DFT results

With r2SCAN, we obtain for As3 Cu1 Ge1 Si3 (space group Pmn21) a total spin moment of 0.00 μB/formula unit.
With r2SCAN, we obtain for S3 Sc1 Sn1 (space group C2/m) a magnetic moment per formula unit of 0.00 μB.
With r2SCAN, we obtain for Cl3 Rb1 Zn1 (space group Cmcm) a net moment per formula unit of 0.00 μB.
With r2SCAN, we obtain for Al1 Fe2 Zr1 (space group Immm) (remark: doubtful: the cells may be in different spin or electronic states, so their differences needn't come from the stated change; another spin order may be lower) a total spin moment per formula unit of 4.53 μB.
With r2SCAN, we obtain for Li2Mg2Si3Te3Se6 (space group P1) a net magnetic moment of 0.00 μB/formula unit.
With r2SCAN, we obtain for Ce1 In1 Zn1 (space group P63/mmc) (remark: other calculations of this phase find no net moment) a magnetic moment per formula unit of 1.50 μB.
Calculations on Mn1 P4 Si4 (space group P1) with r2SCAN yield a total magnetic moment per formula unit of 1.00 μB.
With r2SCAN, we obtain for Hf3 Ni1 S6 (space group C2/m) a magnetic moment per formula unit of 0.00 μB.
With rVV10, we obtain for As1 Fe1 S4 (space group C2/m) (remark: not the ground state) a magnetic moment per formula unit of 0.99 μB.
Calculations on N4 Si2 Ta1 (space group R3m) with r2SCAN (remark: the magnetic order is undecided) yield a magnetic moment of 0.89 μB/formula unit.
Calculations on Pb1 Rb1 Sb1 (space group Imm2) with HSEsol yield a total spin moment per formula unit of 0.00 μB.
With r2SCAN+SOC, we obtain for Al1 Cu2 Ti1 (space group P4/mmm) (remark: another spin order may be lower) a total spin moment of 0.93 μB/formula unit.
With r2SCAN, we obtain for Au3 Cu4 O12 Pb1 (space group P2) a magnetic moment of 0.00 μB/formula unit.
Calculations on rubidium triiodide (space group Pnma) with r2SCAN+rVV10 yield a total magnetic moment per formula unit of 0.00 μB.
Calculations on spinel zinc thioaluminate with PBE yield a magnetic moment of 0.00 μB per formula unit.
With r2SCAN, we obtain for Co2 Ge1 V1 (space group Fm-3m) a magnetic moment of 3.0 μB/formula unit.